Calculated properties

B2 VMn by DFT (PBEsol) -> average linear thermal expansion coefficient at 300 K 6.458 ppm/°C, mode-averaged Grüneisen parameter at T = 300 K 1.595, C_P(T = 300 K) 44.76 J/(mol K), entropy S at T = 298.15 K 44.60 J/(mol K)